First-principles data

## MoCu [R-3m, rhombohedral]
optB88-vdW results
remark: doubtful: it includes the strain energy of another functional's geometry
ΔE relative to Pmma: 101.0 meV per atom